Calculated properties

According to PBEsol, cubic double perovskite Ba2ScTaO6 has a unit cell volume of 555.2 Å³ and a number of atoms in the cell of 40.

According to r2SCAN+rVV10, MgZn2BeTe4 (space group Pmn21, #31) has a unit cell volume (Z = 2) of 445.9 Å³.

According to r2SCAN+rVV10+SOC, AuCu2 (space group I41/amd, #141) has a unit cell volume of 319.5 Å³ and a number of atoms in the cell of 24.

At the PBE level, Tm3Ni3Pb4 (space group I-43d, #220) shows a volume of the unit cell of 890.8 Å³ and a number of formula units Z of 4.

According to r2SCANh, RbLi3TiS4 (space group I222, #23) has a unit cell volume (Z = 2) of 403.6 Å³ and a volume per atom of 22.42 Å³.

At the r2SCAN level, face-centered cubic iridium shows a conventional cell volume of 57.15 Å³, a number of atoms in the cell of 4 and a volume per atom of 14.29 Å³.

According to r2SCAN, Y2CoSi2 (space group C2/m, #12) has a unit-cell volume of 377.8 Å³, a number of formula units Z of 4 and a volume per atom of 18.89 Å³.

At the r2SCAN level, Ca2LaTaO6 (space group C2/m) shows a unit-cell volume of 285.8 Å³, a number of atoms in the cell of 20 and a volume per atom of 14.29 Å³.

At the r2SCAN level, TiSi2O6 (space group C2, #5) shows a volume of the conventional unit cell of 258.0 Å³ and a number of atoms in the cell of 18.

According to PET-OMat-S (machine-learned potential), CdZn2SSe2 (space group C222, #21) has a cell volume V of 262.0 Å³ and a number of formula units Z of 2.

At the r2SCAN level, Y3Pt4Si4 (space group Immm, #71) shows a volume of the conventional unit cell (22 atoms) of 388.5 Å³.

According to SOGGA, Ti2TaNi (space group P4/mmm, #123) (remark: doubtful: it relaxed to a cell whose proportions differ from the given one's by over 8%) has a unit cell volume (Z = 1) of 60.01 Å³.

According to r2SCAN+rVV10, white phosphorus (space group P-1, #2) has a volume of the unit cell (24 atoms) of 625.4 Å³ and a volume per atom of 26.06 Å³.

At the rVV10 level, Zn2P2Se5S (space group P1, #1) shows a cell volume V of 230.8 Å³ and a number of formula units Z of 1.

At the r2SCAN+U level, BaCo2Sb2O8 (space group R-3) shows a volume of the unit cell (hexagonal axes) of 560.0 Å³ and a number of formula units Z of 3.

According to r2SCAN, Ni3ZnSi4As (space group C2/c, #15) has a volume of the conventional unit cell of 490.0 Å³ and a number of atoms in the cell of 36.

According to OFR2, CeRu2P2 (space group I4/mmm) has a unit cell volume of 158.3 Å³ and a number of atoms in the cell of 10.

According to PBEsol, NbCrB8 (space group C2/m) has a unit cell volume (20 atoms) of 163.2 Å³.

At the MACE-MPA-0 (machine-learned potential) level, Cs2AuYI6 (space group P4/mmm, #123) shows a unit cell volume (10 atoms) of 474.5 Å³.

At the r2SCAN level, Mn2RhO6 (space group P-31m) shows a volume of the unit cell (9 atoms) of 84.69 Å³.

At the PET-OMAD-S (machine-learned potential) level, CdBeSSe (space group R3m, #160) shows a unit cell volume (hexagonal axes, Z = 3) of 247.6 Å³.

At the r2SCAN0 level, Cs3Ta2As4O12Cl (space group P21/m) shows a unit cell volume (44 atoms) of 869.9 Å³.

At the rev-vdW-DF2 level, boron arsenide (space group P63/mmc, #194) shows a unit cell volume of 73.16 Å³ and a number of atoms in the cell of 4.

According to MACE-MPA-0 (machine-learned potential), MnFe3Au8Zn4 (space group Pm-3m, #221) has a cell volume (16 atoms) of 254.1 Å³ and a volume per atom of 15.88 Å³.